| Crystal | Space group | Theory | Unit cell volume (32 atoms) [Å³] |
|---|---|---|---|
| WPd7 | Fm-3m | PET-OMat-S (machine-learned potential) | 486.6 |